formula, space group, system, theory, remark, result
InP (indium(III) phosphide), -, P on the In site next to Se incorporated on the P sublattice, HSE06, -, total magnetic moment in charge state +2 1 μB; total magnetic moment in charge state +1 0 μB
zircon-type hafnium orthosilicate, -, B incorporated on the Si sublattice next to Si on the Hf site, HSE06, the host may rearrange around B_Si–Si_Hf(+2); another spin is within 0.1 eV, total magnetic moment in charge state +2 3 μB
CdTe (cadmium telluride), -, Ga incorporated on the Cd sublattice next to a Cd monovacancy, HSE06, -, total magnetic moment in charge state +1 0 μB; total magnetic moment in charge state -1 0 μB
alpha-SnO, P4/nmm, In on Sn's site, HSE06, -, total magnetic moment in charge state -1 0 μB
3C-silicon carbide, -, B incorporated on the Si sublattice next to a Si monovacancy, HSE06, B_Si–v_Si(0) can rearrange into a lower defect; B_Si–v_Si can rearrange into a lower defect, total magnetic moment in charge state 0 1 μB
HfZrO4 (HZO), Pc, "Y incorporated on the Zr sublattice, an ordered alloy", HSE06, -, total magnetic moment in charge state 0 1 μB; total magnetic moment in charge state -1 0 μB
GaAs (gallium(III) arsenide), -, N incorporated on the As sublattice next to Te incorporated on the As sublattice, HSE06, -, total magnetic moment in charge state +1 0 μB
hexagonal germania, -, O monovacancy next to a H interstitial, HSE06, -, total magnetic moment in charge state +1 0 μB; total magnetic moment in charge state -1 0 μB
monoclinic gallium(III) oxide, -, Be incorporated on the Ga sublattice next to Cl incorporated on the O sublattice, HSE06, -, total magnetic moment in charge state +1 1 μB; total magnetic moment in charge state 0 0 μB
zinc-blende AlAs, F-43m, O on As's site next to Si on Al's site, HSE06, -, total magnetic moment in charge state +2 0 μB; total magnetic moment in charge state +1 1 μB; total magnetic moment in charge state 0 0 μB
zincblende SiGe, -, "F interstitial next to a H interstitial, an ordered alloy", HSE06, -, total magnetic moment in charge state 0 0 μB
zincblende zinc sulphide, -, S monovacancy next to a Zn monovacancy, HSE06, the host may rearrange around v_S–v_Zn(+2), total magnetic moment in charge state +2 0 μB